monoclinic ZrO₂ (space group P2₁/c), Cl-Ca pair (ClO–CaZr) by hybrid DFT (HSE06) (remark: the host may rearrange around Ca_Zr–Cl_O(+3); Ca_Zr–Cl_O(+3) may not be converged; the host may rearrange around Ca_Zr(0); the host may rearrange around Cl_O(+3)) → Eb (Ca_Zr⁰ + Cl_O³⁺ ⇌ (Ca_Zr–Cl_O)³⁺, positive means attraction) 0.87 eV
Mg₂TeS (space group P3m1) by hybrid DFT (HSE06) → electronic contribution to the dielectric constant 4.50, refractive index 2.12, birefringence 0.014, sub-gap reflectivity R 0.129, clamped-ion polarisability 14.2 Å³ per formula unit
Ti₂HfNbC₄ (space group P4mm) by PBEsol+DMFT → largest long-lived d-shell local moment in the paramagnetic state 0.033 Bohr magnetons, largest instantaneous d-shell magnetic moment 1.643 Bohr magnetons, mass enhancement m*/m 1.045
Pb₅Bi₂Te₈ (space group P3̄m1) by r²SCAN+rVV10 → lead 6s occupation number per atom 1.9, barycentre of the filled part of the Pb 6s band referenced to the valence band edge Ev -7.69 eV, lead 6p occupation number per atom 1.8, bismuth 6s occupation number per atom 2.0, barycentre of the filled part of the Bi 6s band referenced to the valence band edge Ev -10.90 eV, bismuth 6p occupation number per atom 2.6
La8C3NCl4 (space group R-3m) by DFT (r2SCAN) → wavelength of the reflectance dip 560 nm, reflectance at the dip minimum 17 %
Ag8Nb9S17F (space group P63mc) by r²SCAN+rVV10 → calculated energy band gap 0.0 eV
Ag2ZnF8 (space group P4/mcc) by hybrid DFT (HSE06) → calculated minimum direct band gap 3.08 eV, calculated band gap including spin-orbit coupling 3.03 eV
ScInSeS (space group R3m) by DFT (r2SCAN) → in-plane (ab) hole effective mass 0.86 m0, mh* along c 0.16 m0
EuTi(BO3)2 (space group R-3) by hybrid DFT (HSE06) → calculated energy band gap 0.9 eV
CsScGeSe₃ (space group P2₁/m) by hybrid DFT (HSE06) → calculated energy band gap 1.5 eV
chalcopyrite AgGaS2 (space group I-42d), Mg on Ga's site by r²SCAN with HSE06 band edges (remark: further charges may be stable) → no. of unpaired electrons for defect charge 0 1, no. of unpaired electrons for defect charge -1 0.00
Cr4Mn5Al (space group P4/mmm) by DFT (r2SCAN) → magnetization M 0.7 μ_B/atom
Ge(110)/K interface by r²SCAN with HSE06 band edges → Ec − EF at the interface 0.652 eV, EF − Ev at the interface 0.000242 eV
ZnIn₃Sn (space group P2₁/c) by DFT (r2SCAN) → mean Zn Bader volume 18.3 Å^3, mean In Bader volume 25.6 Å^3, mean Sn Bader volume 29.2 Å^3
CaMgO2 (space group Pmmn) by DFT (r2SCAN) → single-crystal elastic constant C44 92.7 GPa, single-crystal elastic constant C55 78.7 GPa, single-crystal elastic constant C66 97.0 GPa
LaSF (space group P4/nmm) by DFT (r2SCAN) → shear elastic modulus 47.0 GPa, Young's modulus E 122 GPa, Poisson's ratio σ 0.29, crystallographic density Dx 5.51 g/cc, K 98.6 GPa, Ranganathan–Ostoja-Starzewski anisotropy index 0.11; vs experimental value: density 5.581 g/cm³ (tetragonal PbFCl type, X-ray density)
Al₆P₅As (space group C222), Ge incorporated on the Al sublattice (GeAl) (next to 4 P), x_Ge = 8.33% by TPSS → calculated largest energy gap near the Fermi level 1.294 eV, calculated highest occupied to lowest unoccupied eigenvalue gap 0.000 eV
NiVO₄ (space group Imma), +1.2% biaxial strain parallel to (001) by DFT (PBEsol) → N(E) within ~0.4 eV of EF 0.523 states/eV per atom, DOS spin polarization near EF 2.57 %, maximum local spin moment 0.042 Bohr magnetons
NiAs-type PtBi(101̄0) slab (space group P6₃/mmc) by r²SCAN+rVV10 → work function Φ 4.2 eV
KMnHP₃O₁₀ (space group P1̄) by r²SCAN+U → magnetization M 0.2 μ_B/atom
YPt₂Si₂ (space group P4/nmm) by DFT (r2SCAN) → average volume per atom 17 Å³/atom
Ag4SiO4 (space group P42/n) by DFT (r2SCAN) → maximum phonon frequency 920 cm-1, highest zone-centre LO frequency 920 cm-1, mean vibrational frequency 314 cm-1, Debye characteristic temperature from the first moment of the phonon spectrum 602 K, width of the largest phonon bandgap 287 cm-1, energy of zero-point lattice vibrations 58.4 meV atom⁻¹
CaLa₂Sb₂ (space group P4/mbm) by r²SCAN+rVV10 → unscreened free-electron (Drude) plasma energy 1.52 eV, minimum principal-axis bare plasma energy ħω_p,min 1.28 eV, lowest plasmon energy 13.12 eV, solar absorptance of an opaque sample 60 %, daylight transmission at 10 nm thickness 38 %, spectral width of the indefinite-permittivity range 0.00 eV
Li₂SnSe₃(001) slab (space group Cc) by r²SCAN+rVV10 → surface formation energy 0.5 J/m^2
Y₄AlGe₄ (space group C2/m) by DFT (r2SCAN) → shear elastic modulus 52.5 GPa, Young's modulus E 130 GPa, Poisson's ratio σ 0.24, crystallographic density Dx 5.66 g/cc, K 82.5 GPa, Ranganathan–Ostoja-Starzewski anisotropy index 0.71
Na₂DyBiSe₄ (space group P2/m) by r²SCAN+rVV10 → hole mass 9° off the a-axis 0.25 m0, hole mass transverse to that direction 1.2 m0
tetragonal perovskite BaTiO₃, W incorporated on the Ti sublattice (WTi) by r²SCAN with HSE06 band edges (remark: further charges may be stable; By its imaginary polar vibration the perfect crystal would distort at 0 K, and these numbers are for the undistorted form) → ZPL (h⁺ capture at q = +1) 3.08 eV, Franck-Condon shift dFC for capture of a hole by a center of charge +1 0.53 eV, average phonon energy ⟨ħω⟩ for hole trapping at a defect of charge +1 77 meV, Huang–Rhys factor (lower bound) for hole capture in the +1 charge state 6.9, classical barrier for nonradiative hole capture in charge state +1 3.03 eV, PL peak position for radiative hole capture by the +1 charge state 2.54 eV
olivine-type LiScGeO₄ by r²SCAN shifted to the HSE06 gap → refractive index for 589 nm light polarised parallel to the a-axis 1.85, nb(589 nm) 1.82, RI at 589 nm (along c) 1.84
VFe2Pd6 (space group Fmmm) by DFT (PBEsol) (remark: doubtful) → ΔHf -0.2 eV atom⁻¹
trirutile Cr₂TeO₆ by r²SCAN+U → calculated minimum direct band gap 2.15 eV, calculated band gap including spin-orbit coupling 2.16 eV
Fm-3m Pt(100) on Pnnm NiSb2(101) by r²SCAN+rVV10 → work of separation (WoS) 3.10 J/m^2, shortest distance across the interface 2.58 Å, work function of Pt minus that of NiSb₂ 1.08 eV
BaNbSbO₆ (space group P3̄1c), O vacancy (VO) by DD-RSH-CAM (remark: further charges may be stable) → (2+/0) thermodynamic transition level above the valence band edge 3.95 eV, (2+/0) thermodynamic transition level below the conduction band edge 1.99 eV